Crystal, Symmetry, Functional, Result
Ti₅Ge (titanium germanide), Cmmm, GAM, volume of the conventional unit cell (Z = 2) 197.7 Å³
B2 LuZn, -, PET-OMAD-S (machine-learned potential), volume of the conventional unit cell (Z = 1) 40.20 Å³; volume per atom 20.10 Å³